cubic Y2O3 (Ia-3), Ca on Y's site next to Si on Y's site by r2SCAN -> metastable (0/1-) acceptor level above the valence band 4.36 eV, metastable (1-/2-) double acceptor level above the valence band 4.15 eV
low quartz (SiO<sub>2</sub>), C<sub>O</sub>–N<sub>O</sub> pair by r2SCAN (remark: C_O–N_O(-3) may not be converged) -> metastable (2-/3-) triple acceptor level above the valence band 5.39 eV
monoclinic Ga<sub>2</sub>O<sub>3</sub>, C<sub>O</sub>–F<sub>O</sub> pair by HSE06 (remark: the host may rearrange around C_O–F_O(+3)) -> metastable (4+/3+) transition level above the valence band 1.79 eV, metastable (4+/3+) transition level below the conduction band 2.40 eV, metastable (3+/2+) triple donor level above the valence band 2.46 eV, metastable (3+/2+) triple donor level below the conduction band 1.73 eV
zinc-blende GaP (F-43m, #216), O<sub>P</sub>–Te<sub>P</sub> pair by HSE06 -> metastable (2+/1+) double donor level above the valence band 1.12 eV, metastable (2+/1+) double donor level below the conduction band 1.12 eV
hafnium zirconium oxide HfZrO<sub>4</sub> (Pc, #7), Al<sub>Hf</sub>–V<sub>O</sub> pair, alloy in an ordered configuration by HSE06 -> metastable (2-/3-) triple acceptor level above the valence band 5.19 eV, metastable (2-/3-) triple acceptor level below the conduction band 0.39 eV
m-HfO<sub>2</sub>, In<sub>Hf</sub>–La<sub>Hf</sub> pair by HSE06 (remark: the host may rearrange around In_Hf–La_Hf(0)) -> metastable (0/1-) acceptor level above the valence band 1.34 eV, metastable (0/1-) acceptor level below the conduction band 4.35 eV
bixbyite In<sub>2</sub>O<sub>3</sub>, W<sub>In</sub>–V<sub>In</sub> pair by r2SCAN -> metastable (2+/1+) double donor level above the valence band 0.31 eV, metastable (1+/0) donor level above the valence band 0.39 eV
beta-Si3N4 (P63/m), C on Si's site next to interstitial O by r2SCAN (remark: C_Si–O_i(+2) can rearrange into a lower defect; C_Si–O_i can rearrange into a lower defect; the host may rearrange around C_Si–O_i(+2)) -> metastable (2+/1+) double donor level above the valence band -0.29 eV
rutile SnO2 (P42/mnm), N on O's site by r2SCAN (remark: N_O(+4) may not be converged; the host may rearrange around N_O(+4)) -> metastable (4+/3+) transition level above the valence band -0.06 eV
hexagonal La<sub>2</sub>O<sub>3</sub> (P-3m1, #164), Y<sub>La</sub>–V<sub>La</sub> pair by HSE06 (remark: the host may rearrange around Y_La–v_La(-1)) -> metastable (1-/2-) double acceptor level above the valence band 2.29 eV, metastable (1-/2-) double acceptor level below the conduction band 3.02 eV
wurtzite ZnO, Na<sub>Zn</sub>–S<sub>O</sub> pair by HSE06 -> metastable (1+/0) donor level above the valence band 1.18 eV, metastable (1+/0) donor level below the conduction band 1.35 eV, metastable (0/1-) acceptor level above the valence band 0.67 eV, metastable (0/1-) acceptor level below the conduction band 1.86 eV
rhombohedral AlLaO<sub>3</sub> (R-3c, #167), H<sub>i</sub> center by r2SCAN -> metastable (1+/0) donor level above the valence band 4.36 eV, metastable (0/1-) acceptor level above the valence band 2.52 eV